Formula	Space group	System	Theory	Remark	Result
tetragonal Hf2Si	No. 140	Pt_Hf, 1 out of 16	MACE-MPA-0 (machine-learned potential)	-	substitutional energy 0.49 eV
orthorhombic LaSnSb2	No. 20	-	r²SCAN+rVV10	-	heat of formation -0.72 eV/atom
trigonal BaBiRuO6	No. 149	calculated at 300 K	DFT (r2SCAN)	-	third-order force as a percentage of the second-order force for classical thermal displacements 15; percentage contribution of four-phonon processes to the scattering of heat-carrying phonons 7; wave-like tunneling share of κL in percent 4
tetragonal Sr2H2Po	No. 139	-	r²SCAN shifted to the HSE06 gap	-	n(E ⊥ c) at 589 nm 2.60; refractive index at 589 nm for light polarized along c 2.63
rhombohedral SrThI6	No. 148	-	PBEsol+SOC	doubtful: it includes the strain energy of another functional's geometry	heat of formation -1.54 eV/atom
hexagonal La3PdAl3Ge2	No. 189	-	DFT (r2SCAN)	-	plasma frequency 2.60 eV; Fermi-surface rms average of vF 3.70 ×10⁵ m/s; product of electrical resistivity ρ and carrier mean free path λ 28.7 ×10⁻¹⁶ Ω m²; minimum plasma frequency 2.41 eV; largest principal plasma frequency 2.69 eV; ρλ product along the best axis 28.2 ×10⁻¹⁶ Ω m²
monoclinic PtSnSb	No. 10	121Sb Mössbauer parameters	DFT (r2SCAN)	-	Sb isomer shift relative to InSb -0.25 mm/s; e²qQ for Sb -4.10 mm/s; main component Vzz of the EFG tensor at Sb 9.36 ×10²¹ V/m²; EFG asymmetry parameter η at the Sb site 0.36
monoclinic ZnGaGeN3	No. 4	-	hybrid DFT (HSE06)	-	heat of formation -0.35 eV/atom
HfCo4Ru	F-43m	-	DFT (r2SCAN)	-	5d-projected electron count per Hf site in the occupied bands 3.2; centre of gravity of the occupied Hf 5d states with respect to the Fermi energy -2.95 eV; 3d-projected electron count per Co site in the occupied bands 7.7; centre of gravity of the occupied Co 3d states with respect to the Fermi energy -2.97 eV; 4d-projected electron count per Ru site in the occupied bands 7.4; centre of gravity of the occupied Ru 4d states with respect to the Fermi energy -2.54 eV
tetragonal TiZn2Ge	No. 123	-	DFT (PBEsol)	-	magnetic moment per atom 0.00 μ_B/atom
orthorhombic AgAu6Zn5	No. 65	-	DFT (r2SCAN)	-	density of states at the Fermi level with spin-orbit coupling 0.23 per eV per atom
monoclinic Sc(C2H3O3N2)(OH)F	No. 9	-	HSE06, of the electrons alone, at long wavelengths	-	optical birefringence 0.216; refraction index 1.589
orthorhombic BaAg2SnTe4	No. 23	-	r²SCAN+rVV10	-	main component Vzz of the EFG tensor at Ag -13.3 ×10²¹ V/m²; EFG asymmetry parameter η at the Ag site 0.26; main component Vzz of the EFG tensor at Ba -1.62 ×10²¹ V/m²; EFG asymmetry parameter η at the Ba site 0.45; magnitude of the Ba quadrupole coupling constant 9.24 MHz; max. NQR freq. (Ba) 4.77 MHz
tetragonal La22GdThO32Cl8	No. 99	-	DFT (r2SCAN)	-	magnetic moment per atom 0.00 μ_B/atom
tetragonal W3Al4	No. 139	-	TM	-	density of states within about 0.2 eV of the Fermi energy 0.654 states/eV per atom
CrGeSe3	P21/m	-	r²SCAN+rVV10	-	E above hull 47 meV/atom; cohesive energy 3.71 eV/atom; theoretical density 5.52 g/cm³